{"compound": "Ga₃AlPAs₃", "space_group": "Amm2", "method": "PBEsol", "E_form [eV atom⁻¹]": -0.4}
{"compound": "fluorine on an interstitial interface site of a PtSi(001) film on Si(001)", "system": "sheet concentration of 0.84×10¹⁴ atoms/cm²", "method": "HSE06", "remark": "another sort of site lies lower; an idealized interface; the same calculation in r2SCAN failed its lab check", "energy difference, interstitial in the Si interior minus principal interface site [eV]": 1.88, "E(interstitial at interface) − E(main interface site) [eV]": 0.00, "E(interstitial in PtSi bulk) − E(main interface site) [eV]": 2.80}
{"compound": "Ce₂Pd₂In", "space_group": "P4/mbm", "method": "r2SCAN", "cell volume per atom [Å³ per atom]": 24}
{"compound": "PbVO₃Cl", "space_group": "Pnma", "method": "r2SCAN+rVV10", "zz component of the Cl electric-field-gradient tensor in its principal axis system [×10²¹ V/m²]": -3.81, "asymmetry parameter η of the Cl EFG tensor": 0.74, "Cl quadrupolar coupling constant C_Q (absolute value) [MHz]": 7.52, "frequency of the uppermost Cl NQR line [MHz]": 4.09}
{"compound": "NbMo₃B₄", "space_group": "Amm2", "method": "r2SCAN", "C_abs/V of a small sphere in water (400–700 nm) [μm²/μm³]": 15, "C_abs/V of a small sphere in water (700–1350 nm) [μm²/μm³]": 4.5}
{"compound": "MgSc₃Ir₂", "space_group": "P4/mmm", "method": "PET-MAD-S 1.6 (machine-learned potential)", "elastic stiffness constant C44 [GPa]": 54.84, "Hill-averaged Poisson ratio": 0.309, "speed of sound (longitudinal, polycrystalline) [km/s]": 3.837, "speed of sound (shear waves, polycrystal) [km/s]": 2.018, "Θ_D (elastic) [K]": 250.7}
{"compound": "RbBeSnCl₅", "space_group": "C2/c", "method": "r2SCAN+rVV10", "Be quadrupolar coupling constant C_Q (absolute value) [MHz]": 0.048, "frequency of the uppermost Be NQR line [MHz]": 0.025, "zz component of the Sn electric-field-gradient tensor in its principal axis system [×10²¹ V/m²]": -11.5, "asymmetry parameter η of the Sn EFG tensor": 0.30}
{"compound": "Sc₂HfTiAs₄", "space_group": "P2/m", "method": "r2SCAN", "electronic density of states N(E_F) with SO coupling [per eV per atom]": 0.35}
{"compound": "CaMgCdCl₆", "space_group": "P-31c", "method": "r2SCAN+rVV10", "cadmium 4d occupation number per atom": 10, "occupied Cd 4d band center relative to the valence band maximum [eV]": -6.33, "chlorine 3p occupation number per atom": 5.7, "occupied Cl 3p band center relative to the valence band maximum [eV]": -1.32}
{"compound": "monolayer PdSe₂/IrTe₂ interface", "method": "r2SCAN+rVV10", "unrelaxed W_sep [J/m^2]": 0.342, "interlayer distance [Å]": 3.08, "contact work function [eV]": 5.14}
{"compound": "TmCoSi2", "space_group": "Cmcm", "method": "r2SCAN", "worst-axis ρ_0λ [×10⁻¹⁶ Ω m²]": 34.3}
{"compound": "CaNb₂O(P₄O₁₃)(P₂O₇)", "space_group": "C2/m", "method": "r2SCAN", "computed minimum vertical gap between the valence and conduction bands [eV]": 2.98}
{"compound": "Ni5PtSe8", "space_group": "F-43m", "method": "r2SCAN", "N_3d(E_F) of Ni in states/(eV·Ni atom)": 0.54, "N_5d(E_F) of Pt in states/(eV·Pt atom)": 0.40, "N_4p(E_F) of Se in states/(eV·Se atom)": 0.38}
{"compound": "Cs2Cd2Te2S", "space_group": "C2/m", "method": "r2SCAN+rVV10", "m_e* (DOS) [m0]": 0.99, "effective density of states for electrons at room temperature [cm^-3]": 2.5e+19, "energy separation to the next conduction band [eV]": 0.61, "hole effective mass [m0]": 0.88, "m_h* (DOS) [m0]": 1.3, "effective density of states in the valence band at room temperature [cm^-3]": 3.7e+19}
{"compound": "Cu10Te4S13", "space_group": "Cm", "system": "Pm on Te's site, site 2a at 0.21 0 0.53, in the growth that favours it most", "method": "r2SCAN with HSE06 band edges", "midgap formation energy [eV]": 1.90}
{"compound": "Mn₄ZnGa", "space_group": "P3m1", "method": "r2SCAN", "remark": "the magnetic order is undecided", "net magnetic moment μ [μB per atom]": 1.2}
{"compound": "La₃Ga₄Al₂", "space_group": "C2/m", "method": "r2SCAN", "cell volume per atom [Å³ per atom]": 24}
{"compound": "ordered Ba₀.₁₂₅Sr₀.₁₂₅Ca₀.₇₅", "space_group": "P-6m2", "method": "r2SCAN", "asymmetry parameter η of the Ba EFG tensor": 0.00, "asymmetry parameter η of the Sr EFG tensor": 0.00}
{"compound": "Mg₈AuZn₂", "space_group": "Immm", "method": "r2SCAN", "free-carrier plasma frequency [eV]": 5.98, "r.m.s. Fermi speed [×10⁵ m/s]": 9.87, "product of resistivity and mean free path [×10⁻¹⁶ Ω m²]": 14.3, "min. plasma freq. [eV]": 5.53, "ħω_p (max) [eV]": 6.23, "electrical resistivity times electron mean free path (ρ·λ) for transport along the best axis [×10⁻¹⁶ Ω m²]": 13.5}
{"compound": "BiInO₂", "space_group": "P6₃/mmc", "system": "(0001)-oriented surface, terminated by a half layer of Bi, with O beneath", "method": "r2SCAN", "change in distance of the outermost Bi atoms from the slab midplane on relaxation [Å]": -0.22}
{"compound": "Ce₆PuO₁₂", "space_group": "R-3", "method": "r2SCAN+U", "plutonium 5f occupation number per atom": 4.8, "band center ε_5f − E_F of occupied Pu states [eV]": -2.51, "oxygen 2p occupation number per atom": 4.7, "band center ε_2p − E_F of occupied O states [eV]": -3.87}
{"compound": "BaLaAuS₃", "space_group": "Cmcm", "method": "r2SCAN+rVV10", "hole effective mass along the a axis [m0]": 0.52, "effective hole mass along the crystallographic c axis [m0]": 1.5, "b-axis hole mass m_h,b [m0]": 1.7}
{"compound": "amorphous Al49Y29Hf22 oxide", "method": "r2SCAN", "remark": "a learned potential made the glass", "zero-frequency dielectric constant": 13.179}
{"compound": "BeAl₂Te₃Se", "space_group": "P1", "system": "ε_[100] = +1.5%, uniaxial", "method": "r2SCAN", "remark": "without LO-TO splitting", "highest Γ-point phonon frequency [1/cm]": 452}
{"compound": "InGa3N3As", "space_group": "Cm", "method": "PBEsol", "cell volume per atom [Å³ per atom]": 15}
{"compound": "LiMnFeF₆", "space_group": "P321", "method": "r2SCAN+U and HSE06", "ε_s": 8}
{"compound": "BaAuP", "space_group": "P6₃/mmc", "system": "electron transport", "method": "r2SCAN with spin–orbit coupling", "remark": "The undoped crystal's own electrons and holes change the coefficient by 10 μV/K or more up to 10²⁰ per cm³ at 300 K, up to 10²⁰ at 600 K and up to 10²¹ at 900 K, and the second set's often at heavier doping and lower temperature too. Those values hang on the overlap, and on giving electrons and holes the same relaxation time. r2SCAN can close a real gap", "Seebeck coefficient at 600 K and a carrier concentration of 1e+18 cm⁻³ [uV/K]": -35, "Seebeck coefficient at 600 K and a carrier concentration of 1e+19 cm⁻³ [uV/K]": -37, "Seebeck coefficient at 600 K and a carrier concentration of 1e+20 cm⁻³ [uV/K]": -50, "Seebeck coefficient at 600 K and a carrier concentration of 1e+21 cm⁻³ [uV/K]": -58}
{"compound": "MgFeIn₄", "space_group": "Pmma", "method": "r2SCAN", "mean Bader charge on magnesium atoms [e]": 1.41, "mean Bader charge on iron atoms [e]": -0.42, "mean Bader charge on indium atoms [e]": -0.25}
{"compound": "Y₂Mn₂Ga₂B", "space_group": "C2/m", "system": "(100) biaxial strain, ε = -0.5%", "method": "r2SCAN+SOC", "mean density of states in a window of roughly ±0.2 eV centred on E_F [states/eV per atom]": 0.569}
{"compound": "W₁₅MnB₁₆", "space_group": "C2", "system": "(110)-oriented surface", "method": "r2SCAN", "surface formation energy [J/m^2]": 3.0}
{"compound": "CaSc₂S₄", "space_group": "Pnma", "system": "scandium self-interstitial (Scᵢ), at the defect's most favorable μ limit", "method": "r2SCAN with HSE06 band edges", "remark": "further charges may be stable", "defect formation energy of the +3 charge state for E_F at the valence band edge [eV]": -1.71, "defect formation energy of the +2 charge state for E_F at the valence band edge [eV]": -0.18, "defect formation energy of the +1 charge state for E_F at the valence band edge [eV]": 1.68}
{"compound": "Hg₂AsBr", "space_group": "Pmma", "method": "r2SCAN+rVV10", "cell volume per atom [Å³ per atom]": 30}